Calculated properties

DFT (PBEsol) predicts that PbTaCSn in P3m1, #156 has a conventional cell volume (Z = 2) of 166.2 Å³.
vdW-DF-cx predicts that MnGa₄ in Im-3m, #229 has a conventional cell volume (10 atoms) of 169.9 Å³.